| Formula | Symmetry | Theory | Remark | Formation enthalpy [eV/atom] |
|---|---|---|---|---|
| Ca3Hg2AsP3 | #8 | HSE | - | -0.75 |
| TaIr4Al5 | #123 | r²SCAN | - | -0.89 |
| Hf2MoAu | #123 | TPSS | - | -0.38 |
| ScMgGe | #189 | r²SCAN | - | -0.58 |
| Sr2Au3Sn | #44 | r²SCAN | - | -0.72 |
| Ba2PdPt4Ga3 | #115 | r²SCAN | - | -0.78 |
| ordered Sc0.25Al0.5Ga0.25N | #65 | revTPSS | - | -1.09 |
| Ba2RhVO6 | Fm-3m | r²SCAN | - | -2.47 |
| Cs2Na3InO4 | #14 | r²SCAN | - | -1.53 |
| LuCr2Si2 | #139 | GGA-PBEsol | - | -0.48 |
| C22H32Te4 | #2 | PBEsol+D3(BJ) | doubtful: it includes the strain energy of another functional's geometry | 0.00 |
| Ru13Sn3 | #221 | r²SCAN | doubtful | 0.30 |